DFT results

Calculations on hexagonal BeWN₂ in P6₃mc, hexagonal with r²SCAN yield a unit cell volume (Z = 2) of 70.88 Å³.

With SOGGA11, we obtain for In2GaPSb2 in P-4m2 a unit cell volume (Z = 2) of 362.3 Å³.

With r²SCAN, we obtain for trigonal BAl₃P₃As in P3m1, trigonal a unit cell volume (Z = 1) of 151.6 Å³.

With r²SCAN, we obtain for cristobalite-type BPO4 in I-4 a unit cell volume of 125.9 Å³, a number of formula units Z of 2 and a volume per atom of 10.49 Å³.

With GGA-PBEsol, we obtain for orthorhombic SrBi₂S₄ in Cmcm, orthorhombic a unit cell volume (Z = 4) of 717.1 Å³.

Calculations on Ni5Co3O16 in R-3m with r²SCAN yield a unit cell volume (hexagonal axes) of 725.0 Å³, a number of atoms in the cell of 72 and a volume per atom of 10.07 Å³.

Calculations on AgZn2AlS4 in I-42m with PET-MAD-S 1.6 (machine-learned potential) yield a unit cell volume of 326.5 Å³ and a number of atoms in the cell of 16.

Calculations on monoclinic RbSiH in P2₁/m, monoclinic with r2SCAN+rVV10 yield a unit cell volume (Z = 2) of 141.7 Å³.

With r2SCAN+U, we obtain for triclinic MnFeTiSb₂(PO₄)₆ in P1, triclinic a unit cell volume (Z = 1) of 444.1 Å³ and a volume per atom of 12.69 Å³.

With r²SCAN, we obtain for rhombohedral CdAlPSe in R3m, rhombohedral a unit cell volume (hexagonal axes) of 287.5 Å³ and a number of formula units Z of 3.

Calculations on tetragonal CuGa₃As₂Se₂ in P4̄m2, tetragonal with r2SCANh yield a unit cell volume of 177.6 Å³, a number of formula units Z of 1 and a volume per atom of 22.20 Å³.

With r²SCAN, we obtain for rhombohedral TlCa₆Cl₁₃ in R3̄, rhombohedral a unit cell volume (hexagonal axes) of 1883 Å³ and a number of formula units Z of 3.

Calculations on rhombohedral K₂Pb(SeO₄)₂ in R3̄m, rhombohedral with r²SCAN yield a unit cell volume (hexagonal axes) of 594.8 Å³ and a number of formula units Z of 3.

With SevenNet-0+D3(BJ) (machine-learned potential), we obtain for monoclinic AlGaBP₃ in Pm, monoclinic a unit cell volume of 203.2 Å³, a number of atoms in the cell of 12 and a volume per atom of 16.93 Å³.

Calculations on cubic MnZn₃ in Pm3̄m, cubic with WC (remark: not the ground state) yield a unit cell volume (4 atoms) of 52.26 Å³.

Calculations on monoclinic CoTaTe₃ in P2₁/m, monoclinic with r2SCAN+rVV10 yield a unit cell volume of 258.8 Å³, a number of atoms in the cell of 10 and a volume per atom of 25.88 Å³.